formula; symmetry; theory; unit cell volume [Å³]; number of formula units Z; volume per atom [Å³]
GdThTe₆; Amm2; r²SCAN; 512.2; 2; 32.01